Simulation summary

At the hybrid DFT (HSE06) level, Co on Mg's site in CaMg2As2 [P-3m1] shows a trap level E_t − E_v (-1/0) of 1.27 eV and a trap depth E_c − E_t (-1/0) of 0.64 eV. At the r²SCAN+rVV10 with HSE06 band edges level, N replacing S in orthorhombic Rb2Pt3S4 [Fmmm] shows a trap level E_t − E_v (0/+1) of 0.29 eV, a trap depth E_c − E_t (0/+1) of 2.08 eV, a trap level E_t − E_v (-1/0) of 1.09 eV and a trap depth E_c − E_t (-1/0) of 1.28 eV. According to hybrid DFT (HSE06), the complex formed by N replacing O and Ti replacing Zr in monoclinic ZrO2 has a trap level E_t − E_v (+3/+4) of 1.09 eV, a trap depth E_c − E_t (+3/+4) of 4.12 eV, a trap level E_t − E_v (+2/+3) of 1.96 eV, a trap depth E_c − E_t (+2/+3) of 3.25 eV, a trap level E_t − E_v (-1/+2) of 2.00 eV and a trap depth E_c − E_t (-1/+2) of 3.21 eV. According to r²SCAN with HSE06 band edges, an interstitial H atom in fergusonite YTaO4 [C2/c] has a trap level E_t − E_v (-1/+1) of 4.05 eV and a trap depth E_c − E_t (-1/+1) of 1.66 eV. According to hybrid DFT (HSE06), an interstitial Cu atom in rhombohedral Y2(CN2)3 [R-3c] has a trap level E_t − E_v (+1/+2) of 0.18 eV, a trap depth E_c − E_t (+1/+2) of 5.05 eV, a trap level E_t − E_v (-1/+1) of 3.83 eV and a trap depth E_c − E_t (-1/+1) of 1.39 eV. According to DFT (r2SCAN), a vacant Se site in zinc-blende ZnSe has a trap level E_t − E_v (0/+2) of 1.05 eV. According to hybrid DFT (HSE06), In on Bi's site in BiIn2GaS6 [P21/m] (remark: further charges may be stable) has a trap level E_t − E_v (-1/0) of 2.02 eV, a trap depth E_c − E_t (-1/0) of 0.70 eV, a trap level E_t − E_v (-2/-1) of 2.26 eV and a trap depth E_c − E_t (-2/-1) of 0.46 eV. According to r²SCAN with HSE06 band edges, S replacing F in hexagonal RbMgF3 [P63/mmc] (12k site at (0.17, 0.33, 0.58)) (remark: further charges may be stable) has a trap level E_t − E_v (-1/0) of 5.24 eV and a trap depth E_c − E_t (-1/0) of 4.06 eV. According to DFT (r2SCAN), C on O's site next to C on O's site in α-Al2O3 [R-3c] (remark: C_O–C_O(-4) may not be converged; a level of C_O–C_O may be missing) has a trap level E_t − E_v (-4/-2) of 5.34 eV. At the r²SCAN with HSE06 band edges level, C on O's site in ZnSO4 [Pnma] (site 8d at 0.12 0.07 0.33) (remark: further charges may be stable; By its imaginary polar vibration the perfect crystal would distort at 0 K, and these numbers are for the undistorted form) shows a trap level E_t − E_v (+1/+2) of 2.80 eV, a trap depth E_c − E_t (+1/+2) of 3.43 eV, a trap level E_t − E_v (0/+1) of 3.18 eV and a trap depth E_c − E_t (0/+1) of 3.05 eV. According to DFT (r2SCAN), As replacing Si in non-crystalline Si33.33O66.67 (averaged over sites) (remark: the same calculation in HSE06 failed its lab check; a learned potential made the glass) has a trap level E_t − E_v (0/+1) of 2.85 eV, a trap level E_t − E_v (-1/0) of 3.04 eV and a trap level E_t − E_v (-1/+1) of 2.95 eV. At the hybrid DFT (HSE06) level, Cl on O's site in Cd2ZnO3 [Imm2] (site 2b at 0 0.5 0.72) (remark: further charges may be stable) shows a trap level E_t − E_v (0/+1) of 1.25 eV and a trap depth E_c − E_t (0/+1) of 0.01 eV. At the DD-RSH-CAM level, an interstitial H atom in cubic ordered ZnSe0.25S0.75 [P-43m] shows a trap level E_t − E_v (-1/+1) of 2.35 eV and a trap depth E_c − E_t (-1/+1) of 1.39 eV. At the r²SCAN with HSE06 band edges level, Cr replacing W in rhombohedral Y6WO12 [R-3] (remark: further charges may be stable) shows a trap level E_t − E_v (-2/-1) of 2.11 eV, a trap depth E_c − E_t (-2/-1) of 2.43 eV, a trap level E_t − E_v (-3/-2) of 2.85 eV and a trap depth E_c − E_t (-3/-2) of 1.69 eV. According to hybrid DFT (HSE06), the O self-interstitial in orthorhombic BaTi4O9 [Pmmn] (remark: further charges may be stable) has a trap level E_t − E_v (-2/0) of 2.45 eV and a trap depth E_c − E_t (-2/0) of 2.01 eV. At the hybrid DFT (HSE06) level, O replacing N in rock-salt YN [Fm-3m] (remark: further charges may be stable) shows a trap level E_t − E_v (0/+1) of 1.10 eV and a trap depth E_c − E_t (0/+1) of 0.00 eV. At the r²SCAN+rVV10 with HSE06 band edges level, a vacant H site in monoclinic C22H34Cu2I2O4S4 [C2/m] (8j site at (0.19, 0.2, 0.02)) shows a trap level E_t − E_v (-1/0) of 3.24 eV and a trap depth E_c − E_t (-1/0) of 0.35 eV. At the DD-RSH-CAM level, an interstitial H atom in orthorhombic BaTiO3 [C2221] (remark: further charges may be stable) shows a trap level E_t − E_v (0/+1) of 4.19 eV. At the r²SCAN+rVV10 with HSE06 band edges level, V on Sc's site in ScInS3 [Cmc21] shows a trap level E_t − E_v (0/+1) of 0.29 eV, a trap depth E_c − E_t (0/+1) of 2.38 eV, a trap level E_t − E_v (-1/0) of 1.46 eV and a trap depth E_c − E_t (-1/0) of 1.21 eV. According to hybrid DFT (HSE06), O on F's site in Sr5V3O12F [P63/m] has a trap level E_t − E_v (-1/0) of 2.98 eV and a trap depth E_c − E_t (-1/0) of 2.69 eV. According to hybrid DFT (HSE06), P replacing S in hexagonal ZrS2 [P63mc] (Wyckoff position 2b at (1/3, 2/3, 0.38)) (remark: further charges may be stable) has a trap level E_t − E_v (-1/+1) of 0.63 eV and a trap depth E_c − E_t (-1/+1) of 1.15 eV. According to r²SCAN+rVV10 with HSE06 band edges, F on S's site in Ag2GeTeS2 [Imm2] has a trap level E_t − E_v (-1/+1) of 0.81 eV and a trap depth E_c − E_t (-1/+1) of 0.17 eV. According to hybrid DFT (HSE06), a Zn-on-In antisite defect in cubic ZnIn2S4 has a trap level E_t − E_v (-1/+3) of 0.77 eV and a trap depth E_c − E_t (-1/+3) of 1.59 eV. According to hybrid DFT (HSE06), interstitial H in 2H-YCuO2 [P63/mmc] has a trap level E_t − E_v (0/+1) of 1.71 eV, a trap depth E_c − E_t (0/+1) of 2.24 eV, a trap level E_t − E_v (-1/0) of 2.02 eV and a trap depth E_c − E_t (-1/0) of 1.93 eV. According to hybrid DFT (HSE06), Li replacing Cd in hexagonal CdS [P63mc] (Wyckoff position 2b at (1/3, 2/3, 0.83)) has a trap level E_t − E_v (-1/+1) of 0.39 eV and a trap depth E_c − E_t (-1/+1) of 1.78 eV. At the hybrid DFT (HSE06) level, the complex formed by Al replacing Si and Be replacing Si in 4H-SiC (remark: Al_Si–Be_Si(+1) may not be converged; at or just beyond a band edge in HSE06) shows a trap level E_t − E_v (0/+1) of -0.07 eV and a trap depth E_c − E_t (0/+1) of 3.21 eV. At the r²SCAN+rVV10 with HSE06 band edges level, Cl replacing O in trigonal CaBr2·6H2O [P321] (3e site (0.3, 0, 0)) shows a trap level E_t − E_v (-1/+1) of 1.99 eV and a trap depth E_c − E_t (-1/+1) of 3.38 eV. At the hybrid DFT (HSE06) level, a vacant Re site in rhombohedral Re6Se7I4 [R3c] (crystallographic site 18b, atomic coordinates (0.16, 0.02, 0.57)) (remark: further charges may be stable) shows a trap level E_t − E_v (0/+1) of 0.39 eV, a trap depth E_c − E_t (0/+1) of 2.10 eV, a trap level E_t − E_v (-1/0) of 1.20 eV, a trap depth E_c − E_t (-1/0) of 1.29 eV, a trap level E_t − E_v (-2/-1) of 1.87 eV and a trap depth E_c − E_t (-2/-1) of 0.62 eV. According to r²SCAN with HSE06 band edges, a vacant Si site in hexagonal Tb3CuSiSe7 [P63] (remark: further charges may be stable; 4f levels left out) has a trap level E_t − E_v (-4/-2) of 1.45 eV and a trap depth E_c − E_t (-4/-2) of 0.91 eV. At the DD-RSH-CAM level, a vacant S site in tetragonal BaCuSF [P4/nmm] (remark: further charges may be stable) shows a trap level E_t − E_v (0/+2) of 1.41 eV and a trap depth E_c − E_t (0/+2) of 2.34 eV. At the hybrid DFT (HSE06) level, F replacing Se in rhombohedral ordered ZnSe0.8S0.2 [R3m] (3a (0, 0, 0.15)) shows a trap level E_t − E_v (-1/+1) of 2.04 eV and a trap depth E_c − E_t (-1/+1) of 0.42 eV. At the r²SCAN+rVV10 with HSE06 band edges level, Cl replacing O in monoclinic Bi(HSeO3)(SeO3) [Cc] (4a (0.24, 0.23, 0.13)) shows a trap level E_t − E_v (0/+1) of 2.33 eV, a trap depth E_c − E_t (0/+1) of 2.55 eV, a trap level E_t − E_v (-1/0) of 2.50 eV and a trap depth E_c − E_t (-1/0) of 2.38 eV.